Computed values

Formula; Space group; Theory; Conventional cell volume (5 atoms) [Å³]
BaCPd2Se; No. 99; LDA; 91.69